Calculated properties

When ordered Ba₀.₅Sr₀.₅RuO₃ [I4̄2m, No. 121] is calculated with PBEsol+DMFT, the electronic heat capacity coefficient γ is 35.770 mJ/(mol K²).
We ran r²SCAN+U, harmonic on Li₂TiO₃ (lithium metatitanate) [Fddd, No. 70] and found that its vibrational entropy at 298 K by r2SCAN+U is 91.8 J/(mol K), its lowest phonon among the waves that double the cell (negative if imaginary) by r2SCAN+U is 68 cm⁻¹, its ratio of the lowest phonon gap's upper edge to its lower (1 if there is no gap) by r2SCAN+U is 1, its highest phonon at Γ without the LO shift by r2SCAN+U is 739 cm⁻¹, its most imaginary phonon (negative, or 0 if there is none) by r2SCAN+U is 0 cm⁻¹ and its lowest optical phonon at Γ (negative if imaginary) by r2SCAN+U is 92 cm⁻¹. As measured, Li2TiO3 (C2/c) has a standard entropy of 91.8 J/(mol K) (298.15 K).
When AgCo4NiGa2 [R-3m] is calculated with PBEsol+DMFT, the electronic heat capacity coefficient γ is 111.04 mJ/(mol K²).
When Ga4V2O11 [P213] is calculated with a learned potential, harmonic, at constant volume, without any electrons' part, on a structure that the potential relaxed and DFT didn't, the harmonic heat capacity at 298 K by a learned potential is 303 J/(mol K).
When TiCuGe [Pnma, No. 62] is calculated with DFT-r2SCAN, the isochoric heat capacity (50 K) is 15.0 J/(mol K), the isochoric heat capacity (100 K) is 41.7 J/(mol K), the isochoric heat capacity (200 K) is 63.3 J/(mol K), the isochoric heat capacity (298 K) is 69.3 J/(mol K), the isochoric heat capacity (600 K) is 73.5 J/(mol K) and the isochoric heat capacity (1000 K) is 74.4 J/(mol K).
We ran DFT-r2SCAN on Eu2Zn2P3 [C2/m] and found that its energy above hull is 0.0 meV/atom, its cohesive energy is 3.50 eV/atom, its states at Fermi level is 0.13 per eV per atom, its unenhanced Sommerfeld coefficient is 2.17 mJ/(mol K²) and its density is 6.04 g/cm³.
When TiPtSi [F4̄3m, No. 216] is calculated with DFT-PBEsol, the mean linear thermal expansion coefficient at 300 K is 6.323 10⁻⁶/K, the mean Grüneisen parameter at 300 K is 1.543, the heat capacity at constant pressure at 300 K is 67.14 J/(mol K) and the entropy at 298.15 K is 78.21 J/(mol K).
We ran DFT-r2SCAN on Y3Cu9Zn2 [Immm] and found that its energy above hull is 33 meV/atom, its cohesive energy is 3.82 eV/atom, its states at Fermi level is 0.52 per eV per atom, its unenhanced Sommerfeld coefficient is 17.4 mJ/(mol K²) and its density is 7.28 g/cm³.
When Ru₂IrO₆ [P3̄m1, No. 164] (biaxially strained by -0.8% in the (0001) plane) is calculated with PBEsol+DMFT, the electronic heat capacity coefficient γ is 10.665 mJ/(mol K²).
We ran PBEsol+DMFT on Co₇Al [Fm3̄m, No. 225] (-0.75% [001] uniaxial strain) and found that its electronic heat capacity coefficient γ is 82.80 mJ/(mol K²).
When BaAl₂O(BO₃)₂ [R32, No. 155] is calculated with r²SCAN, harmonic, at constant volume, the harmonic heat capacity at 298 K by r2SCAN is 187 J/(mol K).
We ran DFT-r2SCAN on V₃Mn₈In [P3m1, No. 156] and found that its energy above hull is 189 meV/atom, its cohesive energy is 3.46 eV/atom, its states at Fermi level is 0.76 per eV per atom, its unenhanced Sommerfeld coefficient is 21.4 mJ/(mol K²) and its density is 6.76 g/cm³.
When YbAl2C2 [P-3m1] is calculated with DFT-r2SCAN, the energy above hull is 0.0 meV/atom, the cohesive energy is 5.30 eV/atom, the states at Fermi level is 0.55 per eV per atom, the unenhanced Sommerfeld coefficient is 6.50 mJ/(mol K²), the density is 6.60 g/cm³ and the formation energy with spin-orbit coupling is -0.424 eV/atom.
We ran DFT-r2SCAN on Cu₃CrO₆ [R3̄, No. 148] and found that its vibrational entropy (50 K) is 11 J/(mol K), its vibrational entropy (100 K) is 46 J/(mol K), its vibrational entropy (200 K) is 127 J/(mol K), its vibrational entropy (298 K) is 199 J/(mol K), its vibrational entropy (600 K) is 352 J/(mol K) and its vibrational entropy (1000 K) is 474 J/(mol K).
When NbV₅ [P2/m, No. 10] is calculated with PBEsol+DMFT, the electronic heat capacity coefficient γ is 30.798 mJ/(mol K²).
We ran DFT-r2SCAN on Pu₂Ti₂O₅S₂ [I4/mmm, No. 139] and found that its energy above hull is 0.0 meV/atom, its cohesive energy is 6.33 eV/atom, its states at Fermi level is 0.07 per eV per atom, its unenhanced Sommerfeld coefficient is 1.9 mJ/(mol K²), its density is 7.18 g/cm³ and its formation energy with spin-orbit coupling is -3.047 eV/atom.
When amorphous Hf–Zr–Si–O (17.3 at.% Hf, 10.3 at.% Zr, 5.7 at.% Si and 66.7 at.% O) is calculated with r²SCAN+rVV10 (remark: a learned potential made the glass), the vibrational entropy at 300 K is 2.27 k_B per atom and the zero-point energy is 73.8 meV/atom.
We ran r²SCAN+U+rVV10 on LiNi3Cl8 [C2/m] and found that its energy above hull is 57 meV/atom, its states at Fermi level is 0.63 per eV per atom, its unenhanced Sommerfeld coefficient is 17.9 mJ/(mol K²) and its density is 3.29 g/cm³.
When a (0001)-oriented Ru₃Co₂Ni₂ surface [R3̄m, No. 166] (thickness t = 14.3 Å) is calculated with PBEsol+DMFT, the electronic heat capacity coefficient γ is 44.898 mJ/(mol K²).
When Hf₂MoCo₆Al₃ [P4/mmm, No. 123] (biaxially strained by +1.2% in the (001) plane) is calculated with PBEsol+DMFT, the electronic heat capacity coefficient γ is 55.02 mJ/(mol K²).
When YMgCuGa [F4̄3m, No. 216] is calculated with DFT-r2SCAN, the energy above hull is 87 meV/atom, the cohesive energy is 3.52 eV/atom, the states at Fermi level is 0.31 per eV per atom, the unenhanced Sommerfeld coefficient is 2.96 mJ/(mol K²) and the density is 5.38 g/cm³.
We ran DFT-r2SCAN on CaIn₃Pd₄ [Im3̄m, No. 229] and found that its mean linear thermal expansion coefficient at 300 K is 19.98 10⁻⁶/K, its mean Grüneisen parameter at 300 K is 2.980, its heat capacity at constant pressure at 300 K is 206.32 J/(mol K) and its entropy at 298.15 K is 348.80 J/(mol K).
When V₃Pd₁₂Al [P4/mmm, No. 123] is calculated with DFT-r2SCAN, the energy above hull is 4 meV/atom, the cohesive energy is 4.54 eV/atom, the states at Fermi level is 0.70 per eV per atom, the unenhanced Sommerfeld coefficient is 26.6 mJ/(mol K²) and the density is 10.38 g/cm³.
When Mg₂Ge (magnesium germanide) [P4/nmm, No. 129] is calculated with DFT-r2SCAN, the entropy at 298.15 K is 98.58 J/(mol K). Experimentally, Mg2Ge (Fm-3m) has a standard entropy of 20.67 cal/(mol K) (298 K).
When Ca₃Ag₂Al₇ [R3̄m, No. 166] is calculated with DFT-r2SCAN, the vibrational entropy (50 K) is 29 J/(mol K), the vibrational entropy (100 K) is 108 J/(mol K), the vibrational entropy (200 K) is 258 J/(mol K), the vibrational entropy (298 K) is 364 J/(mol K), the vibrational entropy (600 K) is 565 J/(mol K) and the vibrational entropy (1000 K) is 716 J/(mol K).
When Y₅Pt₂Au [I4/mcm, No. 140] is calculated with DFT-r2SCAN, the energy above hull is 25 meV/atom, the cohesive energy is 5.39 eV/atom, the states at Fermi level is 0.86 per eV per atom, the unenhanced Sommerfeld coefficient is 16.16 mJ/(mol K²), the density is 8.63 g/cm³ and the formation energy with spin-orbit coupling is -0.971 eV/atom.
When WPdPt4 [Pmmm] is calculated with DFT-r2SCAN, the energy above hull is 26 meV/atom, the cohesive energy is 6.01 eV/atom, the states at Fermi level is 0.72 per eV per atom, the unenhanced Sommerfeld coefficient is 10.14 mJ/(mol K²), the density is 19.49 g/cm³ and the formation energy with spin-orbit coupling is -0.195 eV/atom.
We ran PBEsol+DMFT on NiPtAuZn [P4/mmm, No. 123] (superlattice with a 2 + 2 repeat) and found that its electronic heat capacity coefficient γ is 19.140 mJ/(mol K²).
We ran DFT-r2SCAN on La₂IrZnC [P4/mmm, No. 123] and found that its energy above hull is 55 meV/atom, its cohesive energy is 5.31 eV/atom, its states at Fermi level is 0.59 per eV per atom, its unenhanced Sommerfeld coefficient is 6.95 mJ/(mol K²), its density is 8.14 g/cm³ and its formation energy with spin-orbit coupling is -0.495 eV/atom.
When ScIrPdSn [F4̄3m, No. 216] is calculated with DFT-r2SCAN, the energy above hull is 50 meV/atom, the cohesive energy is 5.41 eV/atom, the states at Fermi level is 0.59 per eV per atom, the unenhanced Sommerfeld coefficient is 5.60 mJ/(mol K²), the density is 11.25 g/cm³ and the formation energy with spin-orbit coupling is -0.763 eV/atom.
When kappa-Zr₉Mo₄O₃ is calculated with DFT-r2SCAN, the vibrational entropy (50 K) is 27 J/(mol K), the vibrational entropy (100 K) is 125 J/(mol K), the vibrational entropy (200 K) is 314 J/(mol K), the vibrational entropy (298 K) is 451 J/(mol K), the vibrational entropy (600 K) is 715 J/(mol K) and the vibrational entropy (1000 K) is 917 J/(mol K).
We ran DFT-r2SCAN on La₄Cu₂Sn₅ [C2/m, No. 12] and found that its energy above hull is 5 meV/atom, its cohesive energy is 4.37 eV/atom, its states at Fermi level is 0.36 per eV per atom, its unenhanced Sommerfeld coefficient is 9.2 mJ/(mol K²), its density is 7.14 g/cm³ and its formation energy with spin-orbit coupling is -0.748 eV/atom.